First-principles data

r2SCAN+rVV10 gives Bi4Ba3O12 (Im-3m, #229) a width of the clear window above the lowest plasmon of 0.29 eV, a width of the hyperbolic range of photon energy of 0.00 eV, a chroma C* of 11, a lightness L* of 35, a redness a* of -5 and a yellowness b* of -10.